At the BLYP level, perovskite GdMnO3 shows a spin moment of Gd of 6.80 μB and a spin moment of Mn of 3.03 μB.